Calculated properties

At the r2SCAN level, Sc5CS4 (I4/m) shows a formation energy per atom of -1.90 eV/atom.